At the DFT-r2SCAN level, CaYGa₄ in P6/mmm shows a L* (CIELAB colour) of 73, an a* of -3, a CIELAB yellow-blue coordinate b* of 7 and a chroma in the CIE L*a*b* colour space of 7.
According to DFT-r2SCAN, Zr₆CN₅ in C2/m has a L* (CIELAB colour) of 94, an a* of -12, a CIELAB yellow-blue coordinate b* of 42 and a chroma in the CIE L*a*b* colour space of 44.
At the DFT-r2SCAN level, CaPtAuAl₅ in Imm2 shows a L* (CIELAB colour) of 81, an a* of -3, a CIELAB yellow-blue coordinate b* of -1 and a chroma in the CIE L*a*b* colour space of 3.
At the DFT-r2SCAN level, RuIn₄ in Im-3m shows a L* (CIELAB colour) of 79, an a* of -4, a CIELAB yellow-blue coordinate b* of 0.00 and a chroma in the CIE L*a*b* colour space of 4.
At the r²SCAN+rVV10 level, Ca2RhAl in R3m shows a L* (CIELAB colour) of 77, an a* of 0.00, a CIELAB yellow-blue coordinate b* of -2 and a chroma in the CIE L*a*b* colour space of 2.
At the DFT-r2SCAN level, V₆CN₃ in R3 shows a L* (CIELAB colour) of 80, an a* of 2, a CIELAB yellow-blue coordinate b* of 1 and a chroma in the CIE L*a*b* colour space of 2.
According to DFT-r2SCAN, CaCu₂Zn in P6₃/mmc has a L* (CIELAB colour) of 86, an a* of 6, a CIELAB yellow-blue coordinate b* of 7 and a chroma in the CIE L*a*b* colour space of 9.
According to DFT-r2SCAN, Sc₃Ru in Cmcm has a L* (CIELAB colour) of 77, an a* of 2, a CIELAB yellow-blue coordinate b* of 0.00 and a chroma in the CIE L*a*b* colour space of 2.
At the DFT-r2SCAN level, Sc3VO in P4/mmm shows a L* (CIELAB colour) of 74, an a* of 2, a CIELAB yellow-blue coordinate b* of 2 and a chroma in the CIE L*a*b* colour space of 2.
According to DFT-r2SCAN, La₄Pt₂Au₃ in P-3m1 has a L* (CIELAB colour) of 75, an a* of 3, a CIELAB yellow-blue coordinate b* of 8 and a chroma in the CIE L*a*b* colour space of 8.
According to DFT-r2SCAN, Ag₅Zn in R32 has a L* (CIELAB colour) of 96, an a* of -2, a CIELAB yellow-blue coordinate b* of 5 and a chroma in the CIE L*a*b* colour space of 5.
According to DFT-r2SCAN, V₂WRu₃ in P4/mmm has a L* (CIELAB colour) of 83, an a* of 0.00, a CIELAB yellow-blue coordinate b* of 1 and a chroma in the CIE L*a*b* colour space of 1.
At the DFT-r2SCAN level, Sc₄NSe₃ in Cmmm shows a L* (CIELAB colour) of 60, an a* of 1, a CIELAB yellow-blue coordinate b* of 6 and a chroma in the CIE L*a*b* colour space of 6.
According to DFT-r2SCAN, MgZrTi in P4/nmm has a L* (CIELAB colour) of 83, an a* of 0.00, a CIELAB yellow-blue coordinate b* of 1 and a chroma in the CIE L*a*b* colour space of 1.
According to DFT-r2SCAN, WRh5Pt6 in Immm has a L* (CIELAB colour) of 89, an a* of 0.00, a CIELAB yellow-blue coordinate b* of 1 and a chroma in the CIE L*a*b* colour space of 1.
According to DFT-r2SCAN, Pt₅CuZn₆ in Cmmm has a L* (CIELAB colour) of 80, an a* of 1, a CIELAB yellow-blue coordinate b* of 7 and a chroma in the CIE L*a*b* colour space of 7.
According to DFT-r2SCAN, SrMn₂Si₂ in I4/mmm has a L* (CIELAB colour) of 77, an a* of -6, a CIELAB yellow-blue coordinate b* of 9 and a chroma in the CIE L*a*b* colour space of 11.
At the DFT-r2SCAN level, Nb₂Ru₂In in Cmcm shows a L* (CIELAB colour) of 81, an a* of -1, a CIELAB yellow-blue coordinate b* of 0.00 and a chroma in the CIE L*a*b* colour space of 1.
At the DFT-r2SCAN level, La₂Pt₄CuZn₃ in P-4m2 shows a L* (CIELAB colour) of 76, an a* of 5, a CIELAB yellow-blue coordinate b* of 0.00 and a chroma in the CIE L*a*b* colour space of 5.
At the r²SCAN+rVV10 level, Y2NiTe in R3m shows a L* (CIELAB colour) of 66, an a* of 5, a CIELAB yellow-blue coordinate b* of -3 and a chroma in the CIE L*a*b* colour space of 6.
According to DFT-r2SCAN, Y2Rh2Si in C2/c has a L* (CIELAB colour) of 75, an a* of 1, a CIELAB yellow-blue coordinate b* of 2 and a chroma in the CIE L*a*b* colour space of 2.
At the DFT-r2SCAN level, VFeNiGa in I-4m2 shows a L* (CIELAB colour) of 80, an a* of 0.00, a CIELAB yellow-blue coordinate b* of -2 and a chroma in the CIE L*a*b* colour space of 2.
According to DFT-r2SCAN, CaTaIr₂ in P4/mmm has a L* (CIELAB colour) of 75, an a* of -2, a CIELAB yellow-blue coordinate b* of -2 and a chroma in the CIE L*a*b* colour space of 2.
According to DFT-r2SCAN, YPd2Ga5 in Immm has a L* (CIELAB colour) of 83, an a* of -2, a CIELAB yellow-blue coordinate b* of 0.00 and a chroma in the CIE L*a*b* colour space of 2.